Simulation summary

HSE06 + spin-orbit coupling predicts that holes in RbCu3S2 (C2/m) has a peak relaxation-time-normalized power factor at room temperature of 18 ×10¹⁰ W/(m K² s), a peak relaxation-time-normalized power factor at 600 K of 29 ×10¹⁰ W/(m K² s) and a peak relaxation-time-normalized power factor at 900 K of 39 ×10¹⁰ W/(m K² s).